DFT results

According to r2SCAN, MgIn2SiP4 (space group Pmn21) has a cell volume of 372.3 Å³, a number of formula units Z of 2 and a volume per atom of 23.27 Å³. At the RPBE level, TlPbI3 (space group Cmcm) shows a unit cell volume of 983.2 Å³, a number of formula units Z of 4 and a volume per atom of 49.16 Å³. At the MACE-MPA-0 (machine-learned potential) level, Pd4Au4Bi (space group C2/m) shows a unit-cell volume of 319.8 Å³ and a number of atoms in the cell of 18. According to rSCAN, ZrAgZn2 (space group Fm-3m) has a volume of the unit cell of 264.9 Å³ and a number of formula units Z of 4. At the r2SCAN level, Ba3PdSn3 (space group C2/m) shows a cell volume V (28 atoms) of 982.0 Å³. At the r2SCAN level, Zr5C4O (space group R-3m) shows a unit cell volume (hexagonal axes, Z = 3) of 388.5 Å³. At the r2SCAN level, Hf9Re4As (space group P63/mmc) shows a conventional cell volume of 551.3 Å³, a number of formula units Z of 2 and a volume per atom of 19.69 Å³. At the LDA level, Li2TeS4 (space group I-42m) shows a unit cell volume of 306.7 Å³, a number of atoms in the cell of 14 and a volume per atom of 21.91 Å³. According to r2SCAN, La3Ta2N6 (space group C2/m) has a volume of the conventional unit cell (22 atoms) of 337.3 Å³ and a volume per atom of 15.33 Å³. According to HSEsol, SnAs3 (space group Pmm2) has a unit cell volume (Z = 1) of 86.95 Å³. At the r2SCAN level, TaRhSn (space group P63mc) shows a unit cell volume (6 atoms) of 110.2 Å³ and a volume per atom of 18.36 Å³. According to r2SCAN, Zn2Sn2Sb3P (space group C2) has a unit cell volume of 465.1 Å³, a number of formula units Z of 2 and a volume per atom of 29.07 Å³.